DFT results

LDA gives InSe (Pnnm, No. 58) a unit cell volume of 195.9 Å³ and a number of atoms in the cell of 8.
r2SCAN predicts that Ni₂InSeS₂ (Cc, No. 9) has a unit-cell volume (Z = 4) of 485.8 Å³.
SevenNet-0+D3(BJ) (machine-learned potential) gives ZrTi₃O₈ (Cm, No. 8) a unit cell volume of 296.5 Å³, a number of formula units Z of 2 and a volume per atom of 12.36 Å³.
r2SCAN+rVV10 gives Hf2Ni2AlSb (I-42d) a unit cell volume (24 atoms) of 424.7 Å³.